DFT results

tetragonal Nb8RhSi2Sb4 (I-42m)
functional: DFT-r2SCAN
colour CIELAB (L*): 78
colour CIELAB (a*): 2
colour CIELAB (b*): 3
colour CIELAB (C*): 4

BaMn2O4(O2)2 (Fddd)
functional: DFT-HSE06
theoretical least direct gap: 2.29 eV